Zr2Se [P63/mmc]; TM; unit cell volume (Z = 2) 129.0 Å³
Au₃Cu₃As₂ [Fmmm]; optB88-vdW; unit cell volume 873.6 Å³; number of formula units Z 4
WKF₄ [Immm]; r²SCAN; unit cell volume 389.0 Å³; number of atoms in the cell 24
Ta₂Sc₇NaC₆Cl₆ [C2/m]; r²SCAN; unit cell volume 718.1 Å³; number of formula units Z 2; volume per atom 16.32 Å³
SiS₂ (silicon(IV) sulfide) [P4₂/nmc]; LDA; unit cell volume (Z = 2) 118.6 Å³; volume per atom 19.76 Å³
Hg₂O (dimercury oxide) [P2₁/c]; PBEsol; unit cell volume (Z = 4) 231.0 Å³
Bi2SbS2 [C2/m]; MACE-MPA-0 (machine-learned potential); unit cell volume (20 atoms) 584.8 Å³; volume per atom 29.24 Å³
Co₆WTa [Fm3̄m]; LDA; unit cell volume 354.9 Å³; number of atoms in the cell 32
SnSb (tin antimonide) [F4̄3m]; PET-OMAD-S (machine-learned potential); unit cell volume (8 atoms) 309.5 Å³
tetragonal AgTmTe₂; r²SCAN; unit cell volume 231.6 Å³; number of formula units Z 2; volume per atom 28.95 Å³
cotunnite-type barium dihydride; PBEsol; unit cell volume (Z = 4) 210.0 Å³
SnCu₃Te₄ [I4̄2m]; r2SCAN+rVV10; unit cell volume (Z = 2) 434.2 Å³; volume per atom 27.14 Å³
SnCu₂S₂Se [Imm2]; PET-MAD-S 1.6 (machine-learned potential); unit cell volume 252.1 Å³; number of atoms in the cell 12
Nb₂O₅ (diniobium pentoxide) [Pmmn]; r²SCAN; unit cell volume (Z = 2) 196.4 Å³
Fe₂Ba₃O₆ [P2₁/c]; r²SCAN; unit cell volume 412.9 Å³; number of atoms in the cell 22
Al₃YLa₂O₉ [P4/mmm]; r²SCAN; unit cell volume 158.6 Å³; number of atoms in the cell 15
ZnRu₄Hf₃ [R3̄m]; HSE06; unit cell volume (hexagonal axes, 24 atoms) 382.4 Å³; volume per atom 15.93 Å³
In₂AlSrLiP₄ [P4̄2m]; PBE+D3; unit cell volume 224.6 Å³; number of formula units Z 1; volume per atom 24.96 Å³
Ga₃As₂Sb [Imm2]; PET-OMAD-S (machine-learned potential); unit cell volume 294.0 Å³; number of atoms in the cell 12
Be₃CdS₃Se [Pmm2]; r²SCAN; unit cell volume (8 atoms) 139.9 Å³
Ga₂CaAs₂ [R3̄m]; PET-OMat-S (machine-learned potential); unit cell volume (hexagonal axes, Z = 3) 355.8 Å³
hexagonal trisodium antimonide; HSEsol; unit cell volume (Z = 2) 229.0 Å³
Fr₆ICl₅ [C2/m]; r2SCAN+rVV10; unit cell volume (Z = 2) 1116 Å³
Ga₈AuCu [Cmmm]; r²SCAN; unit cell volume (Z = 2) 366.0 Å³; volume per atom 18.30 Å³